First-principles data

| formula | space group | case | functional | remark | result |
|---|---|---|---|---|---|
| monoclinic zinc metasilicate pyroxene | - | at 600 K | r²SCAN | - | median vg of heat-carrying phonons along the κ_max direction 2.5 km/s; median τph (heat carriers, highest-κ direction) 0.49 ps |
| Ba2NiSbN | P4/mmm, No. 123 | - | r²SCAN+rVV10 | - | bare intraband plasma frequency ħω_p 3.91 eV; minimum unscreened plasma energy over polarizations 0.79 eV; lowest plasmon energy 9.35 eV; interband transition threshold 0.92 eV; solar absorptance αs (opaque) 56 %; luminous transmittance of a 10 nm thick film 55 % |
| rubidium strontium phosphate | Pnma, No. 62 | electrons in the conduction band | HSE06 with spin–orbit coupling | - | thermopower at room temperature for a doping level of 1e+18 cm⁻³ -388 μV/K; thermopower at room temperature for a doping level of 1e+19 cm⁻³ -198 μV/K; thermopower at room temperature for a doping level of 1e+20 cm⁻³ -61 μV/K |
| Ti3SnS5Se3 | P3m1 | on the lattice of Hf3SnS5Se3 | r²SCAN+rVV10 | - | theoretical band gap 0.2 eV |
| Ta2Cr2CoNi | Amm2 | - | r²SCAN | - | magnetic moment on the cobalt atom 1.28 μ_B; magnetic moment on the nickel atom 0.15 μ_B |
| monoclinic Sr2B2O5(001)/cubic TiPtSn(110) | - | - | r²SCAN+rVV10 with HSE06 band edges | - | valence band offset of the film with respect to the substrate -4.00 eV; conduction band offset of the film with respect to the substrate 0.96 eV |
| Rb4LiPu3O12 | Fmm2, No. 42 | - | r²SCAN | - | me*[010] 2.9 m0; electron effective mass along a 3.4 m0; electron effective mass along the c axis 32 m0 |
| AuGeAs | C2, No. 5 | - | HSE | - | theoretical Eg^dir 0.83 eV |
| CoCu14Ga | Amm2, No. 38 | - | r²SCAN | - | avg. Bader charge (Co) 0.05 e; avg. Bader charge (Cu) -0.02 e; avg. Bader charge (Ga) 0.25 e |
| Ag2NiTeO6 | R3, No. 146 | - | r²SCAN+U | - | E_compound − E_competing phases 40 meV per atom |
| NiPd4Au | Pmmm, No. 47 | - | r²SCAN | - | ħω_p 5.29 eV; root-mean-square Fermi velocity 4.23 ×10⁵ m/s; figure of merit ρ0λ 9.87 ×10⁻¹⁶ Ω m²; minimum plasma energy ħω_p 4.90 eV; maximum plasma frequency 5.88 eV; electrical resistivity times electron mean free path (ρ·λ) for transport along the best axis 7.37 ×10⁻¹⁶ Ω m² |
| MnCu3 | Pm-3m, No. 221 | - | GGA-PBEsol | not the ground state | lowest zone-centre optic mode frequency (negative when imaginary) 164.5 cm-1 |
| Ba2SrIn2As4 | C2/m | electrons | r²SCAN with spin–orbit coupling | The undoped crystal's own electrons and holes change the coefficient by 10 μV/K or more up to 10¹⁸ per cm³ at 600 K and up to 10¹⁹ at 900 K, and the second set's often at heavier doping and lower temperature too. Those values hang on the gap, and on giving electrons and holes the same relaxation time. r2SCAN usually makes a gap too narrow. HSE06 gives these bands a gap of 0.73 eV | thermopower at 900 K for a doping level of 1e+18 cm⁻³ -166 μV/K; thermopower at 900 K for a doping level of 1e+19 cm⁻³ -296 μV/K; thermopower at 900 K for a doping level of 1e+20 cm⁻³ -217 μV/K; thermopower at 900 K for a doping level of 1e+21 cm⁻³ -49 μV/K |
| HfO2 | Pca21 | La on Hf's site next to Y on Hf's site | HSE | the host may rearrange around La_Hf–Y_Hf(+2); the host may rearrange around La_Hf(+2); the host may rearrange around Y_Hf(+1) | pairing energy for Fermi level at the host's own trapped hole's level (positive if bound) 0.59 eV |
| Bi2OS2 | Ibam, No. 72 | - | r²SCAN+rVV10 | - | occupation n_6s per Bi atom 1.9; occupied Bi 6s band center relative to the valence band maximum -9.43 eV; occupation n_6p per Bi atom 1.7; occupied Bi 6p band center relative to the valence band maximum -3.49 eV; occupation n_2p per O atom 4.9; occupied O 2p band center relative to the valence band maximum -3.25 eV |
| amorphous Al0.65Si0.35O1.137N0.359 | - | - | a learned potential | - | specific mass 2.835 g/cc; number density (ρN) 84.232 atoms/nm³; average coordination number of the cations 4.220 |
| Ni4Sn | Imma | 119Sn Mössbauer spectrum | r²SCAN | - | δ(Sn) relative to CaSnO3 or SnO2 1.31 mm/s; electric quadrupole splitting at the tin nucleus -0.44 mm/s; Vzz at the Sn nucleus 4.71 ×10²¹ V/m²; Sn quadrupolar asymmetry parameter ηQ 0.91 |
| C14H14Cl2CuN2O2 | P-1, No. 2 | - | r²SCAN+rVV10 | - | magnetization 0.033 T |
| PdPt3Si4 | Pm, No. 6 | - | r²SCAN | - | avg. Bader charge (Pd) -0.55 e; avg. Bader charge (Pt) -1.18 e; avg. Bader charge (Si) 1.02 e |
| Au2CuAgIn4Te8 | Amm2, No. 38 | - | r²SCAN | - | heat of formation -0.3 eV per atom |
| Na2MnI5 | Cm | - | r²SCAN+U+rVV10 | - | magnetization 0.16 T; spin polarisation P(EF) 77 % |
| C8H16HgMnN12S8 | I-4, No. 82 | - | r²SCAN+rVV10 | - | c-axis hole effective mass 13 m0 |
| C30H32N2 | P-1, No. 2 | - | r²SCAN+rVV10 | - | V/N 9 A^3/atom |
| CrZrSnO6 | P42nm, No. 102 | at 300 K | r²SCAN+U | - | lattice thermal conductivity κL in the a direction 9.4 W/m·K; κL,b 9.4 W/m·K; κL along c 7.3 W/m·K |
| BaPt2Al2 | I4/mmm, No. 139 | - | SevenNet-0 (machine-learned potential) | - | lowest zone-centre optic mode frequency (negative when imaginary) 59.07 cm-1 |
| HfTiO4 | I41/amd | (100) surface | r²SCAN | perhaps lowered by a distortion | surface formation energy 0.8 J m⁻² |
| SrPb5S6 | C2/m, No. 12 | - | r²SCAN+rVV10 | - | heat of formation -1.0 eV per atom |
| La2FeZnC | P4/mmm, No. 123 | - | r²SCAN | - | lightness (L*) 78; a* value 0.00; colour coordinate b* -1; CIELAB chroma 1 |
| In3P2As | Immm | - | DFT-LDA | doubtful: it includes the strain energy of another functional's geometry | heat of formation 0.0 eV per atom |
| Li2AgSn2(116) surface | I41/amd, No. 141 | - | r²SCAN | - | surface formation energy 0.7 J m⁻² |
| Nb2Mn3Pt4 | C2/m, No. 12 | - | r²SCAN | - | average atomic basin volume of niobium from Bader analysis 13.4 Å3; average atomic basin volume of manganese from Bader analysis 11.3 Å3; average atomic basin volume of platinum from Bader analysis 19.4 Å3 |
| Magnéli phase Ti9O17 | - | - | HSE | - | high-frequency dielectric constant ε∞ 6.56; optical refractive index 2.56; linear birefringence 0.537; optical reflectivity at photon energies below Eg 0.192; αe 42.8 Å³ per formula unit |